crystal, space group, theory, volume of the conventional unit cell [Å³], number of formula units Z
NaNbMo₃Se₆S₂, P6₃/mmc, r2SCAN+rVV10, 581.4, 2